Calculated properties

PBEsol gives Y6GeTe3Se2 (#12) a volume of the unit cell of 620.9 Å³ and a number of formula units Z of 2.
r2SCAN predicts that Ag2AsS3 (#44) has a cell volume V of 271.6 Å³ and a number of formula units Z of 2.
r2SCAN gives ScPd2Sb (#225) a volume of the unit cell (16 atoms) of 283.2 Å³.
PBEsol gives Cs2TlInBr4 (P2/m) a unit cell volume of 322.4 Å³ and a number of atoms in the cell of 8.
HSE06 predicts that ScTiP2 (P4/mmm) has a cell volume (4 atoms) of 66.86 Å³.
r2SCAN predicts that B2 RuGa (#221) has a volume of the conventional unit cell (2 atoms) of 26.98 Å³.
r2SCAN predicts that Na2MnI5Br (#107) has a cell volume V (Z = 2) of 705.0 Å³.
PBEsol gives Cd2NiH4 (#65) a cell volume of 276.7 Å³ and a number of formula units Z of 4.